Computed values

1. ZrMn6GaSi5 [P-6m2]: optPBE-vdW volume 13.3 Å³ per atom